Computed values

[LDA] AgNaC2 (space group P42/mmc, no. 131): formation energy per atom = 0.69 eV per atom
[r2SCAN] Al3Ga4PdLa2 (space group P-4m2, no. 115): La-site Vzz = -3.04 ×10²¹ V/m², EFG asymmetry (La) = 0.73, modulus of the lanthanum nuclear quadrupole coupling e²Qq/h = 15.2 MHz, highest nuclear quadrupole resonance frequency of lanthanum = 3.06 MHz, Pd-site Vzz = -1.63 ×10²¹ V/m², EFG asymmetry (Pd) = 0.00
[vdW-DF3-opt1] CsMg4Sb3 (space group P4/mmm): conduction-band effective mass = 0.34 m_0
[LDA] HgSnSe2 (space group I-42d, no. 122): hole conductivity effective mass (directional harmonic mean) = 0.848 m_0
[HSE06] cation-ordered rock-salt NbLi3O4, substitutional fluorine on the oxygen site, Wyckoff position 24g (0.12, 0.12, 0.64): emission FWHM at room temperature for hole capture in charge state 0 = 0.77 eV
[r2SCAN+U+rVV10] NiTeO3 (space group Pnma), (100) surface: surface energy σ = 0.80 J/m²
[r2SCAN] CuZrMg14 (space group P-6m2, no. 187): modulus of the copper nuclear quadrupole coupling e²Qq/h = 4.92 MHz, highest nuclear quadrupole resonance frequency of copper = 2.46 MHz
[r2SCAN] Ag3PtSr4 (space group Pmm2, no. 25): bare Drude plasma energy = 3.77 eV, lowest bare plasma energy over all polarisations = 2.94 eV, energy of the lowest plasmon mode = 6.18 eV, −ε1/ε2 at 633 nm = 0.41, solar absorptance at zero transmittance = 43 %, VLT (10 nm film) = 41 %